triclinic ferrous hydrazinium sulfate (Fe(N2H5)2(SO4)2) (P$\bar{1}$, #2) by r²SCAN+U+rVV10 -> constant-volume heat capacity at 50 K 50 J/(mol K), constant-volume heat capacity at 100 K 123 J/(mol K), constant-volume heat capacity at 200 K 217 J/(mol K), constant-volume heat capacity at 298 K 282 J/(mol K), constant-volume heat capacity at 600 K 410 J/(mol K), constant-volume heat capacity at 1000 K 495 J/(mol K)
trigonal Sr$_3$Se$_2$S (P$\bar{3}$m1, #164) by r²SCAN+rVV10 -> constant-volume heat capacity at 50 K 55.8 J/(mol K), constant-volume heat capacity at 100 K 109.8 J/(mol K), constant-volume heat capacity at 200 K 137.4 J/(mol K), constant-volume heat capacity at 298 K 144.0 J/(mol K), constant-volume heat capacity at 600 K 148.2 J/(mol K), constant-volume heat capacity at 1000 K 149.4 J/(mol K)
tetragonal Cu$_2$AlBSe$_4$ (I$\bar{4}$, #82) by r2SCAN -> constant-volume heat capacity at 50 K 52.0 J/(mol K), constant-volume heat capacity at 100 K 108.0 J/(mol K), constant-volume heat capacity at 200 K 157.6 J/(mol K), constant-volume heat capacity at 298 K 176.8 J/(mol K), constant-volume heat capacity at 600 K 192.8 J/(mol K), constant-volume heat capacity at 1000 K 196.8 J/(mol K)
orthorhombic LaSn (Cmcm, #63) by r2SCAN -> constant-volume heat capacity at 50 K 26.8 J/(mol K), constant-volume heat capacity at 100 K 42.0 J/(mol K), constant-volume heat capacity at 200 K 47.6 J/(mol K), constant-volume heat capacity at 298 K 48.8 J/(mol K), constant-volume heat capacity at 600 K 49.6 J/(mol K), constant-volume heat capacity at 1000 K 49.8 J/(mol K)
tetragonal Zr$_3$SiO$_8$ (I$\bar{4}$2m, #121) by r2SCAN -> constant-volume heat capacity at 50 K 20 J/(mol K), constant-volume heat capacity at 100 K 71 J/(mol K), constant-volume heat capacity at 200 K 158 J/(mol K), constant-volume heat capacity at 298 K 211 J/(mol K), constant-volume heat capacity at 600 K 270 J/(mol K), constant-volume heat capacity at 1000 K 288 J/(mol K)
monoclinic Lu$_2$NiMnO$_6$ (P2$_1$/c, #14) by r²SCAN+U -> constant-volume heat capacity at 50 K 29 J/(mol K), constant-volume heat capacity at 100 K 74 J/(mol K), constant-volume heat capacity at 200 K 150 J/(mol K), constant-volume heat capacity at 298 K 192 J/(mol K), constant-volume heat capacity at 600 K 232 J/(mol K), constant-volume heat capacity at 1000 K 243 J/(mol K)
D019 MoIr$_3$ by r2SCAN -> constant-volume heat capacity at 50 K 23.6 J/(mol K), constant-volume heat capacity at 100 K 63.6 J/(mol K), constant-volume heat capacity at 200 K 88.4 J/(mol K), constant-volume heat capacity at 298 K 94.4 J/(mol K), constant-volume heat capacity at 600 K 98.4 J/(mol K), constant-volume heat capacity at 1000 K 99.2 J/(mol K)
monoclinic Na$_2$CuSbS$_3$ (P2$_1$/c, #14) by r2SCAN -> constant-volume heat capacity at 50 K 59.5 J/(mol K), constant-volume heat capacity at 100 K 112.0 J/(mol K), constant-volume heat capacity at 200 K 151.9 J/(mol K), constant-volume heat capacity at 298 K 163.1 J/(mol K), constant-volume heat capacity at 600 K 171.5 J/(mol K), constant-volume heat capacity at 1000 K 173.6 J/(mol K)